* HfZrO4 (Pc), Si on Hf's site next to a vacancy of O, an ordered alloy: HSE06 metastable E(2+/+) - E_VBM 4.19 eV, metastable E_CBM - E(2+/+) 1.39 eV, metastable E(+/0) - E_VBM 4.07 eV, metastable E_CBM - E(+/0) 1.51 eV
* zinc-blende ZnTe, vacancy-Cl pair (Va_Te–Cl_Te): HSE06 (remark: the host may rearrange around Cl_Te–v_Te(+1)) metastable E(2+/+) - E_VBM 0.09 eV, metastable E_CBM - E(2+/+) 2.15 eV